{"formula": "CaCu2GaGe", "sg": "Imm2", "xc": "r²SCAN", "Bader partial charge averaged over Ca sites [e]": 1.40, "Bader partial charge averaged over Cu sites [e]": -0.34, "Bader partial charge averaged over Ga sites [e]": 0.04, "Bader partial charge averaged over Ge sites [e]": -0.76}
{"formula": "Zn₃(BO₃)(PO₄)", "sg": "Cm, no. 8", "xc": "r²SCAN", "Bader partial charge averaged over Zn sites [e]": 1.41, "Bader partial charge averaged over B sites [e]": 2.42, "Bader partial charge averaged over P sites [e]": 3.89, "Bader partial charge averaged over O sites [e]": -1.51}
{"formula": "SrZn₅Ga₇", "sg": "Imm2, no. 44", "xc": "r²SCAN", "Bader partial charge averaged over Sr sites [e]": 1.32, "Bader partial charge averaged over Zn sites [e]": -0.04, "Bader partial charge averaged over Ga sites [e]": -0.16}
{"formula": "SrIrPdGa2", "sg": "I-4m2", "xc": "r²SCAN", "Bader partial charge averaged over Sr sites [e]": 1.41, "Bader partial charge averaged over Ir sites [e]": -1.06, "Bader partial charge averaged over Pd sites [e]": -0.61, "Bader partial charge averaged over Ga sites [e]": 0.13}
{"formula": "Ni₂Pd₃Cu₃", "sg": "Immm, no. 71", "xc": "r²SCAN", "Bader partial charge averaged over Ni sites [e]": 0.16, "Bader partial charge averaged over Pd sites [e]": -0.30, "Bader partial charge averaged over Cu sites [e]": 0.19}
{"formula": "Ca₃In", "sg": "P6₃/mmc, no. 194", "xc": "r²SCAN", "Bader partial charge averaged over Ca sites [e]": 1.17, "Bader partial charge averaged over In sites [e]": -3.51}
{"formula": "Ca₂Fe(BO₃)₂", "sg": "P1̄, no. 2", "xc": "r2SCAN+U", "Bader partial charge averaged over Ca sites [e]": 1.63, "Bader partial charge averaged over Fe sites [e]": 1.50, "Bader partial charge averaged over B sites [e]": 2.40, "Bader partial charge averaged over O sites [e]": -1.59}
{"formula": "HfZrBiP", "sg": "P6₃mc, no. 186", "xc": "r²SCAN", "Bader partial charge averaged over Hf sites [e]": 1.60, "Bader partial charge averaged over Zr sites [e]": 1.54, "Bader partial charge averaged over Bi sites [e]": -1.17, "Bader partial charge averaged over P sites [e]": -1.97}
{"formula": "NaCrHf₂F₁₁", "sg": "P1̄, no. 2", "xc": "r2SCAN+U", "Bader partial charge averaged over Na sites [e]": 0.92, "Bader partial charge averaged over Cr sites [e]": 1.65, "Bader partial charge averaged over Hf sites [e]": 2.93, "Bader partial charge averaged over F sites [e]": -0.77}
{"formula": "Sc₃RhGa₂", "sg": "P4/mmm, no. 123", "xc": "r²SCAN", "Bader partial charge averaged over Sc sites [e]": 1.47, "Bader partial charge averaged over Rh sites [e]": -1.77, "Bader partial charge averaged over Ga sites [e]": -1.31}
{"formula": "Ca₃Mg₂In", "sg": "P4/mmm, no. 123", "xc": "r²SCAN", "Bader partial charge averaged over Ca sites [e]": 1.24, "Bader partial charge averaged over Mg sites [e]": -1.03, "Bader partial charge averaged over In sites [e]": -1.66}
{"formula": "C₁₃H₉FN₄O₄", "sg": "P1̄, no. 2", "xc": "r2SCAN+rVV10", "Bader partial charge averaged over C sites [e]": 0.18, "Bader partial charge averaged over H sites [e]": 0.16, "Bader partial charge averaged over O sites [e]": -0.51, "Bader partial charge averaged over N sites [e]": -0.25, "Bader partial charge averaged over F sites [e]": -0.69}